{"compound": "orthorhombic BiCoO3 (bismuth cobaltite)", "space_group": "#62", "method": "r2SCAN", "ΔH_f [eV/atom]": -1.21}
{"compound": "trigonal Na2CdTe2", "space_group": "#156", "method": "PBEsol", "min. optical phonon freq. at Γ (imag. as negative) [1/cm]": 49.97}